crystal & symmetry & functional & remark & magnetic moment [μB/formula unit] \\
\hline
Pb6GeO8 & F-43m, No. 216 & r2SCAN meta-GGA & - & 0.00 \\
CaHf4N5 & R-3m, No. 166 & r2SCAN meta-GGA & - & 0.00 \\
Sc5Sn2As & I4/mcm, No. 140 & r2SCAN meta-GGA & - & 2.41 \\
Pb2NiF6 & I4/mmm, No. 139 & r2SCAN+U & - & 0.00 \\
Eu2BiSb2 & Immm, No. 71 & AM05+U & another spin order may be lower & 14.06 \\
LaRhHg2 & Cmcm & r2SCAN meta-GGA & - & 0.00 \\
Zr3Mo4Mn6B & P6_3/mmc, No. 194 & DFT (PBE) & another spin order may be lower & 13.10 \\
MnFe2Ni9 & Cmmm & r2SCAN meta-GGA & another spin order may be lower & 16.41 \\